DFT (r2SCAN) predicts that Ti6IrN (No. 2) has a mean Bader basin volume (Ti) of 12.9 Å³, a mean Bader basin volume (Ir) of 30.1 Å³ and a mean Bader basin volume (N) of 11.1 Å³.
r2SCAN+rVV10 predicts that KI4Br (No. 2) has a mean Bader basin volume (K) of 22.8 Å³, a mean Bader basin volume (I) of 47.6 Å³ and a mean Bader basin volume (Br) of 38.3 Å³.
DFT (r2SCAN) predicts that Mg2PH (R-3m) has a mean Bader basin volume (Mg) of 6.9 Å³, a mean Bader basin volume (P) of 46.3 Å³ and a mean Bader basin volume (H) of 21.1 Å³.
r2SCAN+rVV10 predicts that C7H9NO (No. 14) has a mean Bader basin volume (C) of 10.3 Å³, a mean Bader basin volume (H) of 5.6 Å³, a mean Bader basin volume (O) of 15.0 Å³ and a mean Bader basin volume (N) of 15.1 Å³.
DFT (r2SCAN) gives Pd4PtBi (C2/m) a mean Bader basin volume (Pd) of 15.7 Å³, a mean Bader basin volume (Pt) of 18.2 Å³ and a mean Bader basin volume (Bi) of 17.7 Å³.
r2SCAN+U+rVV10 gives molybdenum(II) chloride (No. 64) a mean Bader basin volume (Mo) of 13.1 Å³ and a mean Bader basin volume (Cl) of 28.4 Å³.
DFT (r2SCAN) predicts that FeCo2ZnC (C2/m) has a mean Bader basin volume (Fe) of 10.8 Å³, a mean Bader basin volume (Co) of 11.0 Å³, a mean Bader basin volume (Zn) of 12.8 Å³ and a mean Bader basin volume (C) of 8.6 Å³.
DFT (r2SCAN) gives LiLa2InS5 (No. 36) a mean Bader basin volume (Li) of 3.8 Å³, a mean Bader basin volume (La) of 20.8 Å³, a mean Bader basin volume (In) of 16.3 Å³ and a mean Bader basin volume (S) of 27.8 Å³.
DFT (r2SCAN) gives Sc2Mo4Zn3C3 (C2/c) a mean Bader basin volume (Sc) of 10.9 Å³, a mean Bader basin volume (Mo) of 14.9 Å³, a mean Bader basin volume (Zn) of 17.9 Å³ and a mean Bader basin volume (C) of 10.6 Å³.
DFT (r2SCAN) predicts that YCu4Ge2 (P42/mnm) has a mean Bader basin volume (Y) of 15.0 Å³, a mean Bader basin volume (Cu) of 13.2 Å³ and a mean Bader basin volume (Ge) of 18.9 Å³.
DFT (r2SCAN) predicts that La2Au3In5 (Cmc21) has a mean Bader basin volume (La) of 23.1 Å³, a mean Bader basin volume (Au) of 27.1 Å³ and a mean Bader basin volume (In) of 22.5 Å³.
DFT (r2SCAN) predicts that Ba3Pd4Cu4 (I-43m) has a mean Bader basin volume (Ba) of 26.8 Å³, a mean Bader basin volume (Pd) of 21.6 Å³ and a mean Bader basin volume (Cu) of 19.3 Å³.
DFT (r2SCAN) predicts that K2PaTeO6 (No. 99) has a mean Bader basin volume (K) of 17.8 Å³, a mean Bader basin volume (Pa) of 15.4 Å³, a mean Bader basin volume (Te) of 11.6 Å³ and a mean Bader basin volume (O) of 15.0 Å³.
r2SCAN+rVV10 gives NaSCN·2H2O (C2/c) a mean Bader basin volume (Na) of 8.6 Å³, a mean Bader basin volume (C) of 11.6 Å³, a mean Bader basin volume (O) of 20.0 Å³, a mean Bader basin volume (N) of 21.4 Å³, a mean Bader basin volume (H) of 2.3 Å³ and a mean Bader basin volume (S) of 27.6 Å³.
r2SCAN+rVV10 predicts that rhombohedral GST124 has a mean Bader basin volume (Ge) of 20.2 Å³, a mean Bader basin volume (Sb) of 25.6 Å³ and a mean Bader basin volume (Te) of 36.3 Å³.
DFT (r2SCAN) predicts that Mg3AuZn (Imma) has a mean Bader basin volume (Mg) of 8.1 Å³, a mean Bader basin volume (Au) of 41.8 Å³ and a mean Bader basin volume (Zn) of 34.3 Å³.
DFT (r2SCAN) predicts that pyrochlore Nd2Pt2O7 has a mean Bader basin volume (Nd) of 15.7 Å³, a mean Bader basin volume (Pt) of 13.3 Å³ and a mean Bader basin volume (O) of 12.0 Å³.
DFT (r2SCAN) predicts that Zr2RuZn3 (No. 166) has a mean Bader basin volume (Zr) of 15.7 Å³, a mean Bader basin volume (Ru) of 21.2 Å³ and a mean Bader basin volume (Zn) of 15.1 Å³.
DFT (r2SCAN) predicts that MgPtCuGa (No. 216) has a mean Bader basin volume (Mg) of 5.1 Å³, a mean Bader basin volume (Pt) of 24.7 Å³, a mean Bader basin volume (Cu) of 14.5 Å³ and a mean Bader basin volume (Ga) of 13.6 Å³.
r2SCAN+rVV10 predicts that Na2Ti(OH)6 (No. 148) has a mean Bader basin volume (Na) of 7.9 Å³, a mean Bader basin volume (Ti) of 6.8 Å³, a mean Bader basin volume (O) of 15.8 Å³ and a mean Bader basin volume (H) of 2.3 Å³.
r2SCAN+rVV10 predicts that KGeSe3 (P-1) has a mean Bader basin volume (K) of 22.5 Å³, a mean Bader basin volume (Ge) of 15.3 Å³ and a mean Bader basin volume (Se) of 35.6 Å³.
DFT (r2SCAN) gives ZnBe2Cl6 (C2/c) a mean Bader basin volume (Zn) of 12.3 Å³, a mean Bader basin volume (Be) of 1.8 Å³ and a mean Bader basin volume (Cl) of 31.3 Å³.
DFT (r2SCAN) predicts that Y4CuGe8 (No. 25) has a mean Bader basin volume (Y) of 15.7 Å³, a mean Bader basin volume (Cu) of 14.6 Å³ and a mean Bader basin volume (Ge) of 23.6 Å³.
r2SCAN+rVV10 predicts that GaSb (R-3m) has a mean Bader basin volume (Ga) of 21.5 Å³ and a mean Bader basin volume (Sb) of 35.8 Å³.
r2SCAN+rVV10 gives Ag2Te2O5 (Ima2) a mean Bader basin volume (Ag) of 18.2 Å³, a mean Bader basin volume (Te) of 15.5 Å³ and a mean Bader basin volume (O) of 13.0 Å³.
DFT (r2SCAN) gives VWCr2 (P4/mmm) a mean Bader basin volume (V) of 10.8 Å³, a mean Bader basin volume (W) of 17.8 Å³ and a mean Bader basin volume (Cr) of 12.1 Å³.
DFT (r2SCAN) gives Li2EuHfF8 (No. 82) a mean Bader basin volume (Li) of 3.2 Å³, a mean Bader basin volume (Eu) of 17.4 Å³, a mean Bader basin volume (Hf) of 9.3 Å³ and a mean Bader basin volume (F) of 14.1 Å³.
DFT (r2SCAN) predicts that GdY3(PO4)4 (No. 8) has a mean Bader basin volume (Gd) of 13.5 Å³, a mean Bader basin volume (Y) of 11.8 Å³, a mean Bader basin volume (P) of 2.7 Å³ and a mean Bader basin volume (O) of 14.4 Å³.
r2SCAN+rVV10 predicts that Cs5N2I4 (No. 10) has a mean Bader basin volume (Cs) of 39.5 Å³, a mean Bader basin volume (N) of 19.5 Å³ and a mean Bader basin volume (I) of 55.9 Å³.
r2SCAN+rVV10 gives Sc(SeH)Se (No. 31) a mean Bader basin volume (Sc) of 10.7 Å³, a mean Bader basin volume (H) of 7.2 Å³ and a mean Bader basin volume (Se) of 33.2 Å³.
r2SCAN+U gives PbUCl6 (No. 163) a mean Bader basin volume (Pb) of 24.5 Å³, a mean Bader basin volume (U) of 19.1 Å³ and a mean Bader basin volume (Cl) of 34.1 Å³.
r2SCAN+rVV10 predicts that Rb3PaU3Te8 (No. 166) has a mean Bader basin volume (Rb) of 30.4 Å³, a mean Bader basin volume (Pa) of 23.8 Å³, a mean Bader basin volume (U) of 24.6 Å³ and a mean Bader basin volume (Te) of 50.5 Å³.